r²SCAN+rVV10 predicts that CaRhB [P4/nmm] has a mean Bader basin volume (Ca) of 22.7 Å³, a mean Bader basin volume (Rh) of 17.4 Å³ and a mean Bader basin volume (B) of 18.1 Å³. DFT (r2SCAN) predicts that HfNaCsO3 [Cmcm] has a mean Bader basin volume (Cs) of 32.5 Å³, a mean Bader basin volume (Na) of 8.7 Å³, a mean Bader basin volume (Hf) of 11.2 Å³ and a mean Bader basin volume (O) of 17.3 Å³. DFT (r2SCAN) gives GaZn3Pd4La2 [P-4m2] a mean Bader basin volume (La) of 22.2 Å³, a mean Bader basin volume (Pd) of 21.9 Å³, a mean Bader basin volume (Zn) of 15.0 Å³ and a mean Bader basin volume (Ga) of 16.6 Å³. r²SCAN+U gives VNbRa2O6 [I4/mmm] a mean Bader basin volume (Ra) of 23.1 Å³, a mean Bader basin volume (Nb) of 9.0 Å³, a mean Bader basin volume (V) of 8.3 Å³ and a mean Bader basin volume (O) of 12.5 Å³. r²SCAN+rVV10 gives C40H16Br2N8O2 [C2] a mean Bader basin volume (C) of 9.8 Å³, a mean Bader basin volume (H) of 5.9 Å³, a mean Bader basin volume (O) of 16.1 Å³, a mean Bader basin volume (N) of 23.2 Å³ and a mean Bader basin volume (Br) of 35.4 Å³. DFT (r2SCAN) gives GaInPd2Ti2 [P-6m2] a mean Bader basin volume (Ti) of 11.5 Å³, a mean Bader basin volume (Pd) of 20.5 Å³, a mean Bader basin volume (In) of 18.1 Å³ and a mean Bader basin volume (Ga) of 15.9 Å³. DFT (r2SCAN) gives CrMnFe2 [Immm] a mean Bader basin volume (Cr) of 11.9 Å³, a mean Bader basin volume (Mn) of 12.3 Å³ and a mean Bader basin volume (Fe) of 12.7 Å³. DFT (r2SCAN) gives TlK5F6 [C2/m] a mean Bader basin volume (K) of 19.4 Å³, a mean Bader basin volume (Tl) of 29.2 Å³ and a mean Bader basin volume (F) of 17.5 Å³.